Calculations on TiPtNiZn [I-4m2] with hybrid DFT (HSE06) yield a calculated energy band gap of 0.00 eV.